DFT results

| compound | space group | functional | result |
|---|---|---|---|
| tetragonal Ba2InSr | I-4 | PBEsol | volume of the conventional unit cell (32 atoms) 1455 Å³ |
| Ce2CuS4 | I4/mmm | PBEsol | unit cell volume 281.0 Å³; number of atoms in the cell 14 |
| cubic Br6Cs2InRb | Fm-3m | r2SCAN+rVV10 | volume of the conventional unit cell (Z = 4) 1579 Å³; volume per atom 39.48 Å³ |
| tetragonal CaIr2Zr2 | I4/mmm | r²SCAN | unit cell volume 199.4 Å³; number of atoms in the cell 10 |
| rhombohedral Hg2Se4TeZn3 | R3m | r²SCAN | cell volume (hexagonal axes, 30 atoms) 796.5 Å³ |
| rhombohedral FeLa2NaO6 | R-3 | PBEsol | cell volume V (hexagonal axes, 30 atoms) 363.1 Å³; volume per atom 12.10 Å³ |
| Tl3MnO3 | P-1 | r2SCAN+U | unit cell volume (14 atoms) 294.8 Å³ |
| trigonal BN3Sc2 | P3m1 | PET-OMAD-S (machine-learned potential) | unit-cell volume 139.0 Å³; number of atoms in the cell 12 |